r2SCAN+rVV10 gives C22H18CuEr2N2O18 (P-1) a Curie Weiss temperature without 4f moments of -0.29 K.